Calculated properties

- B in place of Si at the interface of CaF2 on Si(111), 1.95×10¹⁴ per cm²: r²SCAN (remark: includes band bending; an idealized interface; this method failed its lab check) upward shift of the CaF₂ band edges relative to silicon caused by the dopant 0.36 eV